Ca$_{8}$Ti$_{7}$GeO$_{24}$ (I4/m, #87) was studied in HSE, where its net spin moment equals 0.00 μB/atom.
Y$_{2}$SnSe (Cmcm, #63) was studied in r²SCAN, where its net spin moment equals 0.00 μB/atom.
Within r²SCAN+rVV10, Na$_{3}$CePu$_{3}$S$_{8}$ (R$\bar{3}$m, #166) is found to have a net spin moment of 1.00 μB/atom.
Cu$_{2}$ZnIn$_{2}$S$_{5}$ (C222, #21) was studied in HSE06+D3, where its net spin moment equals 0.00 μB/atom.
CaBi$_{2}$O$_{5}$ (Pbca, #61) was studied in r²SCAN+rVV10, where its net spin moment equals 0.00 μB/atom.
ScTiZn$_{2}$ (Fm$\bar{3}$m, #225) was studied in r²SCAN, where its net spin moment equals 0.00 μB/atom.
CoAl$_{4}$ (Imma, #74) was studied in r²SCAN, where its net spin moment equals 0.00 μB/atom.
La2Ni (C2/m) was studied in r²SCAN, where its net spin moment equals 0.14 μB/atom.
Within GGA-PBEsol, the (001) face of thallium nickelate (TlNiO$_{3}$) (Pnma, #62) (slab thickness = 7.8 Å) is found to have a net spin moment of 0.10 μB/atom.
Rb$_{5}$Au$_{2}$I (I4/mcm, #140) was studied in r²SCAN, where its net spin moment equals 0.12 μB/atom.
Ti$_{6}$Co$_{2}$Pt (Immm, #71) was studied in r²SCAN, where its net spin moment equals 0.00 μB/atom.
PuTa6Cl18 (R-3) was studied in r²SCAN+U, where its net spin moment equals 0.16 μB/atom.
Within r²SCAN, Sr3LaAl2Ta2O12 (Pn-3m) (remark: the magnetic order is undecided) is found to have a net spin moment of 0.05 μB/atom.
MnAg2Au (Pmm2) was studied in r²SCAN, where its net spin moment equals 0.00 μB/atom.
HfCo$_{4}$Pt (F$\bar{4}$3m, #216) was studied in HSE, where its net spin moment equals 1.11 μB/atom.
Within r²SCAN, Ga2MoO6 (P42/mnm) is found to have a net spin moment of 0.00 μB/atom.
Ba$_{2}$MnHfSe$_{5}$ (Cmc2$_{1}$, #36) was studied in r²SCAN+rVV10, where its net spin moment equals 0.00 μB/atom.
NiMnCl$_{4}$ (P2/m, #10) was studied in r²SCAN+U+rVV10, where its net spin moment equals 0.00 μB/atom.
Within r²SCAN+U, LiFeGe2O6 (C2/c) is found to have a net spin moment of 0.00 μB/atom.
ordered Zr$_{0.25}$Ti$_{0.75}$As (P3m1, #156) was studied in r²SCAN, where its net spin moment equals 0.00 μB/atom.
ordered PbAs$_{0.25}$P$_{0.75}$ (R$\bar{3}$, #148) was studied in r²SCAN+rVV10, where its net spin moment equals 0.00 μB/atom.
Ti$_{6}$Fe$_{5}$Rh (Cmmm, #65) was studied in r²SCAN, where its net spin moment equals 0.10 μB/atom.
CoAg (R$\bar{3}$m, #166) was studied in DFT-LDA, where its net spin moment equals 0.83 μB/atom.
Within GGA-PBEsol, Pu$_{3}$Sn (P4mm, #99) (+1.5% (100) biaxial strain, out-of-plane dimension fixed) is found to have a net spin moment of 0.00 μB/atom.
Ba$_{2}$Mg$_{5}$Ag$_{5}$ (Pmmm, #47) was studied in r²SCAN, where its net spin moment equals 0.07 μB/atom.
Ce2Co5B2 (P63/mmc) was studied in r²SCAN, where its net spin moment equals 0.00 μB/atom.
Within DFT-LDA, NbCoSi (F-43m) (on the lattice of MoCoSi) is found to have a net spin moment of 0.00 μB/atom.
Within r²SCAN, Pb$_{2}$Hf$_{4}$O$_{11}$ (P$\bar{1}$, #2) is found to have a net spin moment of 0.00 μB/atom.
Sr$_{2}$InTaO$_{6}$ (I4/m, #87) was studied in r²SCAN, where its net spin moment equals 0.00 μB/atom.
TaFeZn (R$\bar{3}$m, #166) was studied in r²SCAN, where its net spin moment equals 0.00 μB/atom.
CdAsI (Cmcm, #63) was studied in rev-vdW-DF2, where its net spin moment equals 0.00 μB/atom.
C$_{4}$H$_{8}$CuO$_{6}$ (P$\bar{1}$, #2) was studied in r²SCAN+rVV10, where its net spin moment equals 0.00 μB/atom.